Computed values

- Br$_{6}$CsPu (R$\bar{3}$m): r2SCAN+rVV10 shifted to the HSE06 gap refractive index at long wavelengths 2.21, electronic permittivity 4.86, refractive index at 589 nm 2.42, birefringence at long wavelengths 0.079, birefringence at 589 nm 0.673, onset of direct absorption at 1 per μm 1.25 eV